Al$_2$CoCu (P4/mmm) by r²SCAN → conventional cell volume 48.43 Å³, number of atoms in the cell 4
Mo$_2$Nb$_3$ (I4/mmm) by r²SCAN → conventional cell volume 169.3 Å³, number of formula units Z 2
Al$_3$I$_6$Sb (P2$_1$) by r2SCAN+rVV10 → conventional cell volume (Z = 2) 774.0 Å³, volume per atom 38.70 Å³
HgIBr (P213) by r2SCAN+D4 → conventional cell volume 472.6 Å³, number of atoms in the cell 12
La2PdZn2 (C2/m) by HISS → conventional cell volume 233.0 Å³, number of formula units Z 2, volume per atom 23.30 Å³
FeSi-type GaPd by r2SCANh → conventional cell volume (8 atoms) 117.0 Å³, volume per atom 14.63 Å³
K2PdBr4Cl2 (I4/mmm) by r2SCAN+rVV10 → conventional cell volume (18 atoms) 501.3 Å³, volume per atom 27.85 Å³
Hf2AlNbN4 (I-4m2) by GGA-PBEsol → conventional cell volume (Z = 2) 169.6 Å³, volume per atom 10.60 Å³